First-principles data

crystal	symmetry	functional	result
triclinic Mg8Ga3Sn3	P-1, #2	r2SCAN meta-GGA	number of 4s electrons per gallium atom in filled states 1.6; occupied Ga 4s band center relative to the Fermi level -5.67 eV; number of 4p electrons per gallium atom in filled states 2.6; occupied Ga 4p band center relative to the Fermi level -3.23 eV; number of 5s electrons per tin atom in filled states 1.7; occupied Sn 5s band center relative to the Fermi level -7.35 eV
Hf2AlC MAX phase	-	r2SCAN meta-GGA	Fermi-level density of states g(E_F) in the presence of SOC 0.27 per eV per atom; cohesion energy calculated with SO coupling 6.59 eV atom⁻¹